DFT results

With the RPA on the spins' coupling (on r2SCAN+U's orbitals), we obtain for Mn ferrite in Cmcm, #63 a RPA energy gain of ferromagnetic over antiparallel alignment of -128 meV per magnetic atom.

With the RPA on the spins' coupling (on r2SCAN+U's orbitals), we obtain for iron(II) aluminate in I4_1/amd, #141 a RPA energy gain of ferromagnetic over antiparallel alignment of -12 meV per magnetic atom.

Calculations on thulium orthoferrite in Pnma, #62 with the RPA on the spins' coupling (on r2SCAN+U's orbitals) yield a RPA energy gain of ferromagnetic over antiparallel alignment of -175 meV per magnetic atom and a RPA cation–anion–cation exchange constant of -29.1 meV.